Simulation summary

F on O's site in SrTiSiO5 (C2/c) (site 4e at 0 0.06 0.25) was studied in hybrid DFT (HSE06) (remark: further charges may be stable), where its transition level above valence band (+1/0) equals 3.97 eV and its transition level below conduction band (+1/0) equals 0.55 eV.
Within r2SCAN+rVV10, RbSbO2 (C2/c) is found to have a shear modulus of 16.9 GPa and a Young's modulus of 42.9 GPa.
cubic YP(100) on top of cubic CeO2(110) was studied in r2SCAN+rVV10 (remark: this method failed a lab check: work of separation), where its work of separation equals 0.97 J/m².
MgHgGe2P4 (I-4) (bands: hse06, direction: fastest, kelvin: 300, field: 100, length: 50, height: 0.28) was studied in ensemble Monte Carlo (on r2SCAN's valleys corrected by HSE06, with an input set by hand) (remark: with an input chosen by hand), where its electron mobility along the field by Monte Carlo equals 2200 cm²/(V s).
CrBr2F2 (Cmmm) was studied in r2SCAN+U+rVV10, where its energy of formation equals -1.77 eV per atom.
Within DFT (r2SCAN), Mg2Ir3Sn (Cmmm) is found to have an energy of formation of -0.39 eV per atom.
Within DFT (r2SCAN), La2Pt4Ge3P (P-4m2) is found to have an interband ε2 (0.5 eV) of 66, an interband ε2 (0.75 eV) of 34, an interband ε2 (1 eV) of 22, an interband ε2 (1.25 eV) of 17, an interband ε2 (1.5 eV) of 15 and an interband ε2 (2 eV) of 14.
Within HSE06+BSE, hexagonal strontium nickelate (P6_3/mmc) (uniaxially strained by +3% along [1-100]) is found to have an energy of the lowest bright exciton of 2.772 eV.